Simulation summary

crystal & space group & method & largest coupling of a longitudinal thickness vibration [%] & largest longitudinal piezoelectric voltage coefficient [mV m/N] & largest harvesting figure e31,f²/ε [GPa] & largest coupling of a shear thickness vibration [%] \\
\hline
MnBaTeO₆ & P312 & r2SCAN, with HSE06's ε∞ & 0.5 & 32.1 & 2.4 & 2.1 \\
rhombohedral BiFeO3 & R3c & r2SCAN+U, with HSE06's ε∞ & 34.3 & 108.9 & 44.7 & 52.1 \\